MnFeAl (Fmm2) was studied in r2SCAN meta-GGA (remark: doubtful: it relaxed to a cell whose proportions differ from the given one's by over 8%), where its cell volume equals 152.0 Å³ and its number of formula units Z equals 4.

Li$_{2}$CdSnSe$_{4}$ (I$\bar{4}$2m) was studied in r²SCAN+rVV10, where its unit cell volume (Z = 2) equals 410.2 Å³ and its volume per atom equals 25.64 Å³.

Within MACE-MPA-0 (machine-learned potential), Ga5Te6 (C2/m) is found to have a conventional cell volume (Z = 2) of 585.6 Å³.

BaHf(BO3)2 (R-3c) was studied in GGA-PBE, where its cell volume (hexagonal axes, 60 atoms) equals 804.0 Å³.

Within PET-OMat-S (machine-learned potential), V6Mo3TiCr2 (Immm) is found to have a unit cell volume of 333.1 Å³ and a number of atoms in the cell of 24.

Within PET-OMAD-S (machine-learned potential), Ge5HfN8 (Pm) is found to have a conventional cell volume (Z = 1) of 182.9 Å³.

Within HSE06 hybrid DFT, RbGaSbH (P3m1) is found to have a unit cell volume of 106.7 Å³ and a number of atoms in the cell of 4.

YSiO (R-3m) was studied in GGA-PBEsol, where its unit cell volume (hexagonal axes) equals 301.3 Å³, its number of formula units Z equals 6 and its volume per atom equals 16.74 Å³.

Within r2SCAN meta-GGA, KTl$_{2}$InF$_{4}$ (Pm) is found to have a unit cell volume (Z = 1) of 169.5 Å³ and a volume per atom of 21.18 Å³.

rutile germanium dioxide was studied in CHGNet 0.3.0 (machine-learned potential), where its volume of the conventional unit cell equals 58.44 Å³, its number of atoms in the cell equals 6 and its volume per atom equals 9.741 Å³.

Within GGA-PBE, Ti2SnSiO8 (I-4m2) is found to have a unit-cell volume of 266.7 Å³ and a number of formula units Z of 2.

Sc$_{2}$PdZn (Immm) was studied in GGA-PBEsol, where its unit cell volume equals 141.7 Å³, its number of atoms in the cell equals 8 and its volume per atom equals 17.72 Å³.

Au$_{4}$CoSn$_{2}$S$_{7}$ (C2) was studied in HSE06 hybrid DFT (remark: not the ground state), where its unit cell volume equals 736.6 Å³ and its number of formula units Z equals 2.

Within r²SCAN+rVV10, K3HCl2 (P-3m1) is found to have a unit-cell volume of 167.2 Å³ and a number of atoms in the cell of 6.

Within r²SCAN+rVV10, RbCeTe$_{4}$ (P4/nbm) is found to have a volume of the unit cell (12 atoms) of 439.3 Å³ and a volume per atom of 36.61 Å³.

Within r²SCAN+D3(BJ), ZrSnSe$_{4}$ (P$\bar{3}$m1) is found to have a volume of the conventional unit cell of 155.4 Å³ and a number of formula units Z of 1.